Computed values

With r²SCAN+D4, we obtain for Th2C (R-3m, no. 166) a cell volume (hexagonal axes) of 221.1 Å³ and a number of atoms in the cell of 9.
With PET-MAD-S 1.6 (machine-learned potential), we obtain for Ga6AsBi5 (C222, no. 21) a cell volume of 729.3 Å³ and a number of atoms in the cell of 24.
Calculations on SrGaSi (P-6m2, no. 187) with DFT-PBE yield a cell volume of 72.57 Å³, a number of atoms in the cell of 3 and a volume per atom of 24.19 Å³.
With r²SCAN+U, we obtain for CoMnF4 (R-3m, no. 166) a cell volume (hexagonal axes) of 196.6 Å³ and a number of formula units Z of 3.
With PET-OMAD-S (machine-learned potential), we obtain for Al4CN2O (I-42m, no. 121) a cell volume (Z = 2) of 173.6 Å³.
With GFN1-xTB (tight binding), we obtain for TaW3S8 (Pmm2) a cell volume of 202.1 Å³ and a number of atoms in the cell of 12.
Calculations on Ag2HgSiSe3Te (Cm, no. 8) with N12 yield a cell volume of 429.9 Å³ and a number of atoms in the cell of 16.
With DFT-r2SCAN, we obtain for YHfRuIr (I4/mmm, no. 139) a cell volume of 294.7 Å³ and a number of formula units Z of 4.
With DFT-PBEsol, we obtain for Li2HfTa (Pmm2, no. 25) a cell volume (4 atoms) of 73.53 Å³.
With r²SCAN+rVV10, we obtain for InGeS (P3m1, no. 156) a cell volume (6 atoms) of 157.3 Å³.
With r²SCAN+U, we obtain for Rb2CrPu3O12 (C2/m, no. 12) a cell volume of 607.3 Å³ and a number of formula units Z of 2.
With DFT-PBEsol, we obtain for AsTlF6 (R-3, no. 148) a cell volume (hexagonal axes) of 393.1 Å³ and a number of formula units Z of 3.
Calculations on TlPbI3 (Cmcm, no. 63) with PET-MAD-S 1.6 (machine-learned potential) yield a cell volume of 844.3 Å³, a number of atoms in the cell of 20 and a volume per atom of 42.21 Å³.
Calculations on Fe2ZnSi (P4/mmm) with DFT-PBEsol yield a cell volume (Z = 1) of 43.87 Å³ and a volume per atom of 10.97 Å³.
With DFT-r2SCAN, we obtain for tetragonal beta-Bi2O3 a cell volume (Z = 4) of 346.7 Å³ and a volume per atom of 17.34 Å³.
With DFT-r2SCAN, we obtain for Cs2Ti5O10 (Cmcm) a cell volume of 1099 Å³ and a number of atoms in the cell of 68.
Calculations on SrMg4InPd2 (Immm) with SevenNet-0 (machine-learned potential) yield a cell volume of 369.5 Å³, a number of formula units Z of 2 and a volume per atom of 23.09 Å³.
With rev-vdW-DF2, we obtain for Sc2Ge2Te5 (P-3m1, no. 164) a cell volume of 256.8 Å³ and a number of formula units Z of 1.
With optB86b-vdW, we obtain for MgGa2As2Se2S2 (P-3m1, no. 164) a cell volume of 210.3 Å³ and a number of atoms in the cell of 9.
With MACE-MPA-0 (machine-learned potential), we obtain for TiTaNbNi9 (P4mm, no. 99) a cell volume of 147.2 Å³, a number of atoms in the cell of 12 and a volume per atom of 12.27 Å³.
With DFT-r2SCAN, we obtain for Mg3BeTe4 (I-42m, no. 121) a cell volume of 490.9 Å³ and a number of atoms in the cell of 16.
Calculations on Ag2Cu2TeO6 (C2/m, no. 12) with DFT-PBEsol yield a cell volume of 304.3 Å³ and a number of atoms in the cell of 22.
Calculations on CaCu2Ga (Pna21, no. 33) with DFT-r2SCAN yield a cell volume (16 atoms) of 275.5 Å³.
Calculations on Li2ZnIn2S5 (P-1, no. 2) with DFT-r2SCAN yield a cell volume (Z = 2) of 363.8 Å³.